Calculated properties

Ag₃In/AlN(0001̄) Schottky junction; r2SCAN with HSE06 band edges (remark: this method failed its lab check); n-type Schottky barrier height 3.98 eV; p-type Schottky barrier height 1.63 eV
B₆O(0001) covered by Ta(111); r2SCAN+rVV10 with HSE06 band edges (remark: this method failed a lab check: a barrier's change between two metals on one substrate); n-type Schottky barrier height 0.13 eV; p-type Schottky barrier height 2.67 eV